Q: What does r²SCAN give for monoclinic La2RuGe (P2_1/m, #11)?
A: The EFG tensor eigenvalue V_zz for Ru is -10.3 ×10²¹ V/m², the (V_xx − V_yy)/V_zz at the Ru site is 0.68, the magnitude of the Ru quadrupole coupling constant is 114 MHz, the highest nuclear quadrupole resonance frequency of ruthenium is 31.9 MHz, the EFG tensor eigenvalue V_zz for Ge is 4.06 ×10²¹ V/m² and the (V_xx − V_yy)/V_zz at the Ge site is 0.49.